Simulation summary

Calculations on Ga2GeSe [No. 122] with r2SCAN+rVV10 yield a net magnetic moment of 0.00 μB/formula unit.
With r²SCAN, we obtain for L12 Fe3Pt [No. 221] a net magnetic moment of 9.4 μB/formula unit.